{"compound": "Zn8GaAl2", "space_group": "C2/m", "method": "r2SCAN", "DOS at E_F [per eV per atom]": 0.28}
{"compound": "Hf5NbC5", "space_group": "C2/m", "method": "r2SCAN", "DOS at E_F [per eV per atom]": 0.26}